Simulation summary

## CaNi$_{2}$Al (space group Pmma)
r2SCAN results
unit-cell volume (Z = 2): 134.5 Å³

## Sc$_{2}$AlN$_{3}$ (space group I4/mmm)
r2SCAN results
conventional cell volume: 126.6 Å³
number of atoms in the cell: 12

## C12H16O6 (space group P-1)
r2SCAN+rVV10 results
cell volume V: 593.6 Å³
number of formula units Z: 2

## Cu2ZnSnSeS3 (space group P1)
HSE06 results
cell volume V: 167.8 Å³
number of formula units Z: 1

## hexagonal Li2O2 (space group P63/mmc)
r2SCAN results
volume of the unit cell: 64.08 Å³
number of atoms in the cell: 8

## InAl$_{2}$N$_{3}$ (space group Amm2)
PBEsol results
unit cell volume (24 atoms): 278.6 Å³

## Ba$_{2}$PdO$_{3}$ (space group Immm)
PBEsol results
unit cell volume (Z = 2): 206.4 Å³

## Ta$_{2}$Ru$_{3}$Rh$_{3}$ (space group Pm)
HSE06 results
cell volume: 114.4 Å³
number of formula units Z: 1
volume per atom: 14.30 Å³

## ZrW2O8 (space group P213)
r2SCAN results
conventional cell volume (44 atoms): 781.0 Å³

## AuGe2 (space group Fm-3m)
SevenNet-0 (machine-learned potential) results
cell volume: 256.3 Å³
number of formula units Z: 4

## CaMg$_{2}$Sb$_{2}$ (space group P$\bar{3}$m1)
MS2 results
conventional cell volume (Z = 1): 142.0 Å³

## NiPo (space group P63/mmc)
r2SCAN results
unit cell volume: 80.72 Å³
number of formula units Z: 2